Compound & Space group & Method & Remark & Result \\
\hline
Ge5 La2 Rh3 & #72 & r2SCAN & - & La 5d orbital occupancy per atom 2.2; occupied La 5d band center relative to the Fermi level -2.75 eV; La 4f orbital occupancy per atom 0.2; occupied La 4f band center relative to the Fermi level -1.91 eV; Rh 4d orbital occupancy per atom 8.3; occupied Rh 4d band center relative to the Fermi level -2.77 eV \\
LiMnPO4 & Pnma & r2SCAN+D3, with HSE06's ε∞ & D3 may have made this false & ε(0) 8.9 \\